Simulation summary

[r2SCAN-L] hexagonal Hf2S (P6_3/mmc): unit cell volume = 115.9 Å³, number of formula units Z = 2